Simulation summary

- marcasite FeS2 in Pnnm, F on S's site: r2SCAN with HSE06 band edges number of unpaired electrons (q = +1) 0.00, number of unpaired electrons (q = 0) 1, number of unpaired electrons (q = -1) 0.00
- C (carbon) in Fd-3m, no. 227, interstitial Ru (Ru_i): r2SCAN with HSE06 band edges number of unpaired electrons (q = 0) 0.00
- Hf3O3N2 in Cmcm, no. 63, vacancy on the Hf sublattice (V_Hf), 4c lattice site at (0, 0.19, 0.25) in reduced coordinates: r2SCAN with HSE06 band edges number of unpaired electrons (q = +2) 0.00, number of unpaired electrons (q = +1) 1, number of unpaired electrons (q = 0) 0.00, number of unpaired electrons (q = -4) 0.00
- Zn4P6N12S in I-43m, no. 217, C-for-N substitution (C_N): r2SCAN with HSE06 band edges number of unpaired electrons (q = +1) 0.00, number of unpaired electrons (q = 0) 1, number of unpaired electrons (q = -1) 0.00
- M-LiTa3O8, Mn-for-Li substitution (Mn_Li): r2SCAN with HSE06 band edges (remark: further charges may be stable) number of unpaired electrons (q = +5) 1, number of unpaired electrons (q = +3) 3, number of unpaired electrons (q = +2) 4, number of unpaired electrons (q = +1) 5
- CdZn2S3 in Cc, F on S's site, site 4a at 0.14 0.09 0.39: r2SCAN with HSE06 band edges number of unpaired electrons (q = +1) 0.00, number of unpaired electrons (q = 0) 1, number of unpaired electrons (q = -1) 0.00
- BaBPO5 (barium borophosphate) in P3221, no. 154, Be-for-B substitution (Be_B): r2SCAN with HSE06 band edges (remark: further charges may be stable) number of unpaired electrons (q = 0) 1, number of unpaired electrons (q = -1) 0.00
- Na2Se3 (sodium triselenide) in Pnma, no. 62, N-for-Se substitution (N_Se), 4c lattice site at (0.38, 0.25, 0.2) in reduced coordinates: r2SCAN with HSE06 band edges (remark: further charges may be stable) number of unpaired electrons (q = 0) 1, number of unpaired electrons (q = -1) 0.00
- Bi2MgO4 in C2/m, no. 12, interstitial Mg (Mg_i): r2SCAN with HSE06 band edges (remark: further charges may be stable) number of unpaired electrons (q = +2) 0.00, number of unpaired electrons (q = +1) 1, number of unpaired electrons (q = 0) 0.00
- ScAlN2 in Pmc21, interstitial N: r2SCAN with HSE06 band edges number of unpaired electrons (q = +2) 1, number of unpaired electrons (q = 0) 1, number of unpaired electrons (q = -1) 0.00, number of unpaired electrons (q = -3) 0.00
- Sr2CuO2Br in R-3m, no. 166, Sr antisite on the Cu site (Sr_Cu): r2SCAN with HSE06 band edges number of unpaired electrons (q = +1) 0.00, number of unpaired electrons (q = 0) 1, number of unpaired electrons (q = -1) 0.00
- Ca3InP3 in Pnma, no. 62, Li-for-Ca substitution (Li_Ca), 4c lattice site at (0.27, 0.25, 0.29) in reduced coordinates: r2SCAN with HSE06 band edges (remark: further charges may be stable) number of unpaired electrons (q = 0) 1, number of unpaired electrons (q = -1) 0.00